Task: estimate the DFT (PBEsol) result for Lu6IrO12 (lutetium iridium oxide) [R-3].
Answer: hole effective mass (harmonic mean over directions) 2.551 m_e, shear modulus (VRH average) 71.01 GPa, E_VRH 185.7 GPa, C11 250.1 GPa, C12 131.4 GPa and C13 103.6 GPa

Task: estimate the r²SCAN+rVV10 result for Rb3Ho2ErTe6 (rubidium holmium erbium telluride) [C2/m].
Answer: ΔHf -1.6 eV atom⁻¹